{"compound": "cubic Y2O3", "space_group": "Ia-3, No. 206", "system": "Ca_Y–Hf_Y pair", "method": "r2SCAN", "complex binding energy for (Ca_Y–Hf_Y)[0] from Ca_Y[−1] + Hf_Y[+1] (isolated defects minus complex) [eV]": 0.37, "complex binding energy for (Ca_Y–Hf_Y)[−1] from Ca_Y[−1] + Hf_Y[0] (isolated defects minus complex) [eV]": 0.15}
{"compound": "AcRuO4Br", "space_group": "C2/m", "method": "r2SCAN", "absolute value of the spin moment μ_S at the Ru site (SOC included) [Bohr magnetons]": 0.76, "absolute value of the spin moment μ_S at the O site (SOC included) [Bohr magnetons]": 0.17}
{"compound": "P-3m1 ZrS2(0001) on R-3c AlF3(0001)", "method": "r2SCAN+rVV10", "interface separation energy [J m⁻²]": 0.15, "smallest cross-interface atomic separation [angstrom]": 2.93, "interface dipole Δ [eV]": -0.05}
{"compound": "BaTiTeO6", "space_group": "P-31c", "system": "at 600 K", "method": "r2SCAN", "κ_L ∥ a (within one 100 nm grain) [W/(m K)]": 2.6, "b-axis lattice thermal conductivity of a single 100 nm grain [W/(m K)]": 2.6, "κ_L along c in a single 100 nm grain [W/(m K)]": 1.4}
{"compound": "W2Si2AsP5", "space_group": "P3m1, No. 156", "method": "rev-vdW-DF2", "D_calc [g/cm3]": 5.89, "formation energy with respect to competing phases [meV atom⁻¹]": 47}
{"compound": "ZnCaGe2O6", "space_group": "C2/c, No. 15", "method": "r2SCAN", "elastic stiffness C11 [GPa]": 104, "elastic stiffness C12 [GPa]": 62.8, "elastic stiffness C13 [GPa]": 41.3, "elastic stiffness C22 [GPa]": 110, "elastic stiffness C23 [GPa]": 68.8, "elastic stiffness C33 [GPa]": 213}
{"compound": "ZnCoMg14", "space_group": "Amm2, No. 38", "method": "r2SCAN", "shear modulus μ [GPa]": 24.7, "elastic modulus [GPa]": 62.1, "Poisson ratio": 0.26, "D_calc [g/cm3]": 2.31, "bulk modulus −V(∂P/∂V) [GPa]": 42.4, "elastic anisotropy (universal index)": 0.26}
{"compound": "Rh2LaBa3O9", "space_group": "P-3m1, No. 164", "method": "r2SCAN", "plasma frequency [eV]": 1.20, "Fermi velocity v_F (rms) [×10⁵ m/s]": 1.55, "product of electrical resistivity ρ and carrier mean free path λ [×10⁻¹⁶ Ω m²]": 58.4, "ħω_p,min [eV]": 0.96, "ω_p,max [eV]": 1.30, "best-axis ρλ [×10⁻¹⁶ Ω m²]": 53.4}
{"compound": "Bi2Na2KRb3", "space_group": "P3m1, No. 156", "system": "Se_Bi center (site 1 of 2), site fraction 1/8", "method": "r2SCAN", "remark": "doubtful", "total magnetization of the cell [Bohr magnetons]": 0.234, "maximum local spin moment [Bohr magnetons]": 0.009}
{"compound": "CsK2OI", "space_group": "P4/mmm", "method": "r2SCAN+rVV10 shifted to the HSE06 gap", "long-wavelength refractive index": 1.76, "optical dielectric constant": 3.10, "n at 589 nm": 1.82, "Δn (long-wavelength limit)": 0.054, "589 nm birefringence": 0.002, "lowest photon energy with direct absorption coefficient α_dir ≥ 1 μm⁻¹ [eV]": 2.22}
{"compound": "BaKSb", "space_group": "P63/mmc, No. 194", "system": "(11-20) surface, t_film = 8.9 Å", "method": "PET-OMAD-S (machine-learned potential)", "surface energy [J m⁻²]": 0.39}
{"compound": "SnCdNa2S4", "space_group": "I-4, No. 82", "system": "(100) surface", "method": "r2SCAN", "surface energy [J m⁻²]": 0.43}